First-principles data

compound & symmetry & functional & result \\
\hline
Hf$_3$MoNb$_2$N$_6$ & P-3m1 & PBEsol & volume of the conventional unit cell (12 atoms) 130.2 Å³; volume per atom 10.85 Å³ \\
Co2NbTe6 & R3m & r2SCAN+rVV10 & volume of the conventional unit cell (hexagonal axes, 81 atoms) 2012 Å³ \\